DFT results

Crystal; Space group; System; observed; Method; Remark; Result
SrCaCuGe2Si; Fmmm; -; -; DFT (r2SCAN); -; "ε″ (interband, 3 eV) 12; ε″ (interband, 5 eV) 7.2"
LiMnAlF6; P-31c; -; -; r2SCAN+U; -; net magnetic moment μ 0.0 μB/atom
TlPuSn2Br8; P-1; -; -; r2SCAN+U; -; formation energy from the elements -1.2 eV/atom
(010) CuTi(PO4)2 surface; P21/m; O-terminated, with O and CuTiP2O4 beneath, from the bulk band edges; -; DFT (r2SCAN); -; CBM depth below vacuum 6.2 eV
SrBi5O9; P1; -; -; r2SCAN+rVV10; -; "PDOS(EF) of strontium 4d orbitals per eV per atom of Sr 0.007; PDOS(EF) of bismuth 6s orbitals per eV per atom of Bi 0.034; PDOS(EF) of bismuth 6p orbitals per eV per atom of Bi 0.014; PDOS(EF) of oxygen 2p orbitals per eV per atom of O 0.046"
Ho2OsB6; Pbam; -; -; DFT (r2SCAN); -; "color coordinate L* 73; a* (CIELAB colour) 0.00; CIELAB b* (+ yellow, − blue) 0.00; CIELAB chroma 0.00"
PtPdCu2; Fm-3m; -; -; MACE-MPA-0 (machine-learned potential); -; "Hill-averaged shear modulus GH 39.27 GPa; isotropic Young's modulus in the Voigt–Reuss–Hill (VRH) scheme 109.0 GPa; elastic stiffness constant C11 170.3 GPa; elastic stiffness constant C12 158.5 GPa; elastic stiffness constant C44 104.3 GPa; polycrystalline Poisson's ratio ν (Hill average) 0.388"
InAlTe2; P3m1; -; -; hybrid DFT (HSE06); -; calculated minimum vertical gap between the valence and conduction bands 0.86 eV
RbVO2(SO4)·3H2O; P21; -; -; DFT (r2SCAN); -; "effective mass of electrons at an angle of 2° to the crystallographic a axis 2.2 mₑ; electron effective mass along b 28 mₑ; electron m* at 2° relative to the a–b plane normal 49 mₑ"
Ca2GaBr; P21/m; -; -; r2SCAN+rVV10; -; "ratio of absorption cross-section to particle volume for a small sphere suspended in water at wavelengths of 400 to 700 nm 23 μm²/μm³; ratio of absorption cross-section to particle volume for a small sphere suspended in water at wavelengths of 700 to 1350 nm 5.1 μm²/μm³"
SrAs2O6; P63/mcm; -; -; DFT (r2SCAN); -; bulk modulus K 125 GPa
Cs3TcF7; P4/mbm; -; -; DFT (r2SCAN); -; "depth of the other spin channel's band edge below the valence band maximum 0.66 eV; opposite-spin CBM relative to the overall CBM 1.47 eV"
CrB-type molybdenum monoboride; -; -; MoB (phase not stated): formation enthalpy -88 kJ/mol; DFT (r2SCAN); -; formation energy from the elements -0.5 eV/atom
K2FeF5; C2/m; -; -; r2SCAN+U; -; bulk modulus K 40 GPa
La2PdGa8; P4/mmm; -; -; DFT (r2SCAN); -; formation energy from the elements -0.5 eV/atom
WRuNi2; I-4m2; -; -; hybrid DFT (HSE06); doubtful: it includes the strain energy of another functional's geometry; formation energy from the elements 0.0 eV/atom